r2SCAN+rVV10 gives a-SnO2-In2O3-SiO2 (35.7 mol% SiO2 and 19 mol% In2O3, balance SnO2) (remark: a learned potential made the glass) a density d of 5.36 g cm⁻³.
DFT-r2SCAN predicts that K2(H6TeO6)(NO3)2·2H2O (P21/c, monoclinic) has an elastic constant C44 of 11.3 GPa, an elastic constant C55 of 15.0 GPa, an elastic constant C66 of 11.2 GPa, an elastic constant C15 of -3.2 GPa, an elastic constant C25 of -6.4 GPa and an elastic constant C35 of -5.4 GPa.
r2SCAN with HSE06 band edges gives Ta on Mo's site in AgMoO2(PO4) (P21/c) (site 4e at 0.38 0.6 0.13) a number of unpaired spins in charge state 0 of 1 and a number of unpaired spins in charge state -1 of 0.00.
DFT-HSE06 predicts that gallium (R-3m, rhombohedral) (at 2 GPa) has a D(E) averaged from about 0.4 eV below to about 0.4 eV above EF of 0.171 states/eV per atom.
DFT-r2SCAN gives Y6Ag5Au (Cmmm, orthorhombic) an E_f of -0.43 eV/atom.
r2SCAN with the coupling to phonons predicts that TaNb4Cd5 (Amm2, orthorhombic) has a Sommerfeld constant γ from r2SCAN of 27.12 mJ/(mol K²).
DFT-r2SCAN gives chalcopyrite zinc silicon arsenide an axial thermal expansivity (1/a)(da/dT) at 300 K of 7.7 ×10⁻⁶ K⁻¹, a linear thermal expansion coefficient αb at 300 K of 7.7 ×10⁻⁶ K⁻¹ and an αc(300 K) of 4.1 ×10⁻⁶ K⁻¹.
r2SCAN with HSE06 band edges gives an oxygen interstitial in Ag3BiO3 (I41, tetragonal) (chemical potentials set by the host's decomposition products) (remark: further charges may be stable) a defect formation energy at the valence band maximum (q = 0) of 1.57 eV, a defect formation energy at the valence band maximum (q = -1) of 2.49 eV and a defect formation energy at the valence band maximum (q = -2) of 3.72 eV.
DFT-PBEsol gives AgCd2AlSe4 (Cm, monoclinic) (ε_[100] = +1.5%, uniaxial) an average volume per atom of 26.2 Å³ per atom.
DFT-r2SCAN predicts that Ag3SF2 (Immm, orthorhombic) has an E_f of -0.84 eV/atom.
DFT-r2SCAN gives SrPd4Zn8 (I4/mmm) a palladium 4d occupation number per atom of 9.6, an occupied Pd 4d band centre relative to EF of -3.42 eV, a zinc 3d occupation number per atom of 10 and an occupied Zn 3d band centre relative to EF of -7.54 eV.
DFT-r2SCAN gives Ba3Sn2O7 (I4/mmm, tetragonal) an E_f of -2.55 eV/atom.
DFT-r2SCAN predicts that Ba2MgGa3Al4 (P-4m2, tetragonal) has a barium 5p occupation number per atom of 5.9, an occupied Ba 5p band centre relative to EF of -13.59 eV, a gallium 4s occupation number per atom of 1.1, an occupied Ga 4s band centre relative to EF of -6.62 eV, a gallium 4p occupation number per atom of 2.6 and an occupied Ga 4p band centre relative to EF of -2.79 eV.
DFT-r2SCAN gives Sr3MgZn3 (Cmcm, orthorhombic) a shear modulus μ of 10.9 GPa, a modulus of elasticity of 29.0 GPa, a Poisson coefficient of 0.33, a ρ_calc of 3.88 g cm⁻³, a K of 27.7 GPa and a Ranganathan–Ostoja-Starzewski anisotropy index of 1.6.
DFT-PBEsol gives Ni5Ag3In4 (P3m1) (+4.5% uniaxial strain along [11-20], other dimensions held) a D(E) averaged from about 0.4 eV below to about 0.4 eV above EF of 0.651 states/eV per atom and a uniaxial stress (tension positive) of 7.756 GPa.
DFT-r2SCAN predicts that ScZnGa (P-6m2, hexagonal) has a shortest Zn–Ga distance of 2.47 Å and a shortest Sc–Ga distance of 2.96 Å.